orthorhombic MoWNb2O8 (Cmmm, no. 65)
functional: SevenNet-0 (machine-learned potential)
remark: doubtful: it relaxed to a cell whose proportions differ from the given one's by over 8%
unit cell volume: 298.3 Å³
number of atoms in the cell: 24
volume per atom: 12.43 Å³

hexagonal SnNiLaH2 (P63/mmc, no. 194)
functional: r²SCAN
cell volume (10 atoms): 148.3 Å³

Y3C2 (R-3m)
functional: r2SCAN+rVV10
unit cell volume (hexagonal axes, 15 atoms): 318.4 Å³
volume per atom: 21.23 Å³

monoclinic Ir2SrBa3O9 (C2/c, no. 15)
functional: r²SCAN
unit cell volume (Z = 4): 925.2 Å³

monoclinic ZrSiN2O (Cc, no. 9)
functional: SevenNet-l3i5 (machine-learned potential)
volume of the unit cell (20 atoms): 314.9 Å³

monoclinic MoCrLa2O8 (C2, no. 5)
functional: r²SCAN
remark: doubtful
volume of the conventional unit cell (24 atoms): 328.8 Å³

orthorhombic Ga4YN5 (Pmn21, no. 31)
functional: r²SCAN
cell volume (80 atoms): 968.0 Å³
volume per atom: 12.10 Å³

BaSn3 (P63/mmc)
functional: PBEsol
conventional cell volume: 243.9 Å³
number of atoms in the cell: 8
volume per atom: 30.49 Å³